{"formula": "Ca4NiAg3", "sg": "Pmm2", "xc": "GGA-PBEsol", "calculated Eg [eV]": 0.00}
{"formula": "orthorhombic MnNiLiO4", "sg": "Imma, #74", "xc": "r2SCAN meta-GGA", "mass per unit volume [g/cm3]": 4.62, "energy above the lowest-energy combination of other phases [meV atom⁻¹]": 10, "cohesion energy [eV per atom]": 4.78}
{"formula": "rhombohedral Al3CuTi4", "sg": "R3m, #160", "xc": "HSE06 hybrid DFT", "remark": "doubtful: it includes the strain energy of another functional's geometry", "enthalpy of formation [eV per atom]": -0.13}
{"formula": "trigonal CdMg2O3", "sg": "P-3m1, #164", "case": "O vacancy, site 2d at 1/3 2/3 0.81, in the growth that favours it most", "xc": "r²SCAN with HSE06 band edges", "remark": "further charges may be stable", "defect formation energy at the valence band maximum (q = +2) [eV]": -2.69, "defect formation energy at the valence band maximum (q = +1) [eV]": -0.61, "defect formation energy at the valence band maximum (q = 0) [eV]": 1.78}
{"formula": "trigonal Ru3CaSr5H18", "sg": "P3m1, #156", "xc": "r2SCAN meta-GGA", "decomposition energy per H2 released [eV per molecule]": 2.08, "relative mass loss Δm/m0 for the first H2 release step [%]": 1.89}
{"formula": "monoclinic MgP4", "sg": "P21/c, #14", "case": "O replacing P, site 4e at 0.25 0.21 0.75", "xc": "r²SCAN with HSE06 band edges", "number of unpaired electrons (q = +1)": 0.00, "number of unpaired electrons (q = 0)": 1, "number of unpaired electrons (q = -1)": 0.00}
{"formula": "GeSi2", "sg": "P-3m1", "case": "+3% biaxial strain in the (0001) plane", "xc": "GGA-PBEsol", "calculated lowest direct bandgap [eV]": 0.440}
{"formula": "SrYMnSe4", "sg": "P21/m", "xc": "r2SCAN meta-GGA", "Curie–Weiss temperature [K]": -303}
{"formula": "monoclinic Ga5In4Zn", "sg": "C2, #5", "xc": "r2SCAN meta-GGA", "remark": "metallic, and in good metals electrons carry most of the heat", "Pugh's ratio B/G": 4.57, "longitudinal sound velocity [km/s]": 3.09, "shear sound velocity [km/s]": 1.27, "average elastic wave velocity vm [km/s]": 1.44, "Debye temperature TD [K]": 155, "minimum lattice thermal conductivity [W m-1 K-1]": 0.41}
{"formula": "tetragonal Sn2HgMgAs4", "sg": "I-4, #82", "xc": "HSE06 hybrid DFT", "calculated smallest valence-to-conduction band separation at the same k-point [eV]": 0.46, "calculated band gap with SOC [eV]": 0.34}
{"formula": "monoclinic Au3Rh2La2", "sg": "C2/m, #12", "xc": "r2SCAN meta-GGA", "orbital-resolved DOS at EF for La 5d (eV⁻¹ per La atom)": 0.44, "orbital-resolved DOS at EF for La 4f (eV⁻¹ per La atom)": 0.047, "orbital-resolved DOS at EF for Rh 4d (eV⁻¹ per Rh atom)": 0.41, "orbital-resolved DOS at EF for Au 5d (eV⁻¹ per Au atom)": 0.062}
{"formula": "hexagonal NbS", "sg": "P-6m2, #187", "case": "at 300 K", "xc": "r2SCAN meta-GGA", "remark": "metallic, and in good metals electrons carry most of the heat; the lattice part leaves out scattering by electrons, so may be too high", "electronic thermal conductivity from the Wiedemann–Franz law at 300 K [W m-1 K-1]": 40, "phonon thermal conductivity [W m-1 K-1]": 28, "lattice contribution to thermal conductivity in the isotopically pure limit [W m-1 K-1]": 28, "lattice thermal conductivity at a grain size of 100 nm [W m-1 K-1]": 15, "thermal diffusivity due to phonons [mm²/s]": 12, "volumetric heat capacity at constant volume [MJ/(m³ K)]": 2.33, "anharmonic linewidth/frequency (heat-capacity-weighted, %)": 0.65}
{"formula": "monoclinic SrNaBO3", "sg": "P21/c, #14", "xc": "r2SCAN meta-GGA", "rms vibrational amplitude of Na in the a direction at 298 K [Å]": 0.096, "RMS atomic displacement (Na, b axis, 298 K) [Å]": 0.097, "r.m.s. amplitude of thermal vibration of Na along the c-axis at T = 298 K [Å]": 0.100, "rms vibrational amplitude of Sr in the a direction at 298 K [Å]": 0.083, "RMS atomic displacement (Sr, b axis, 298 K) [Å]": 0.092, "r.m.s. amplitude of thermal vibration of Sr along the c-axis at T = 298 K [Å]": 0.086}
{"formula": "monoclinic HfO2", "sg": "P21/c, #14", "case": "vacancy-Ba pair (V_O–Ba_Hf)", "xc": "r2SCAN meta-GGA", "binding energy of the complex (positive = bound) for (Ba_Hf–V_O)^{0} formed from Ba_Hf^{2-} + V_O^{2+} [eV]": 3.03, "binding energy of the complex (positive = bound) for (Ba_Hf–V_O)^{1-} formed from Ba_Hf^{2-} + V_O^{1+} [eV]": 1.98, "binding energy of the complex (positive = bound) for (Ba_Hf–V_O)^{2-} formed from Ba_Hf^{2-} + V_O^{0} [eV]": 0.85, "binding energy of the complex (positive = bound) for (Ba_Hf–V_O)^{3-} formed from Ba_Hf^{2-} + V_O^{1-} [eV]": 0.61}
{"formula": "tetragonal AlRh5Ti4", "sg": "P4/mmm, #123", "xc": "r2SCAN meta-GGA", "⟨V_Bader⟩(Ti) [Å3]": 9.5, "⟨V_Bader⟩(Rh) [Å3]": 20.1, "⟨V_Bader⟩(Al) [Å3]": 5.5}
{"formula": "trigonal ordered Ga0.5Al0.5N(10-10)", "sg": "P3m1, #156", "xc": "r²SCAN+rVV10", "surface energy σ [J/m2]": 2.33}